rev-vdW-DF2 gives Cu2TlAlSe2S2 [P1] (remark: doubtful: it includes the strain energy of another functional's geometry) an alloy formation enthalpy from the I-4 parent compounds Cu₂TlAlSe₄ and Cu₂TlAlS₄ of 1.656 meV atom⁻¹.